First-principles data

1. half-Heusler RhHfSb (F-43m): DFT (PBE) unit-cell volume (12 atoms) 250.4 Å³
2. BiIr2Zr2Sb (P-4m2): hybrid DFT (HSE06) cell volume 128.4 Å³, number of atoms in the cell 6
3. TaMn2CoO6 (P1): DFT (r2SCAN) volume of the conventional unit cell 109.5 Å³, number of atoms in the cell 10, volume per atom 10.95 Å³
4. ZrSrAs2 (R-3m): PET-MAD-S 1.6 (machine-learned potential) conventional cell volume (hexagonal axes) 299.9 Å³, number of atoms in the cell 12
5. HgZn3MnZr (R3m): DFT (r2SCAN) (remark: doubtful) conventional cell volume (hexagonal axes, Z = 3) 301.9 Å³
6. Hf2S3 (C2/m): DFT (r2SCAN) (remark: doubtful: two programs disagree under PBEsol) conventional cell volume 392.7 Å³, number of atoms in the cell 20
7. HfLi2TeO6 (R3): DFT (r2SCAN) cell volume V (hexagonal axes, 30 atoms) 318.0 Å³
8. wurtzite SiC: GFN1-xTB (tight binding) volume of the conventional unit cell 45.27 Å³, number of atoms in the cell 4
9. AlScLa2O6 (R-3): DFT (r2SCAN) unit cell volume (hexagonal axes) 361.8 Å³, number of atoms in the cell 30
10. Pb2IrLa (Cmcm): DFT (PBEsol) cell volume V (16 atoms) 422.3 Å³, volume per atom 26.39 Å³
11. Cu2K2RbF7 (I4/mmm): DFT (r2SCAN) volume of the unit cell 348.5 Å³, number of formula units Z 2
12. SnBe2GeP4 (I-4): DFT (r2SCAN) conventional cell volume 298.6 Å³, number of formula units Z 2